orthorhombic CsKFe4S6 (space group Amm2) by r2SCAN shifted to the HSE06 gap => theoretical absorption onset energy minus bandgap 0.05 eV, threshold energy for direct absorption of 10 per micrometer 2.58 eV, optical absorption coefficient for vertical transitions at a wavelength of 589 nm 0.00 per μm, limiting efficiency of a 0.5-micrometre-thick solar cell based on the direct absorption spectrum 12.4 %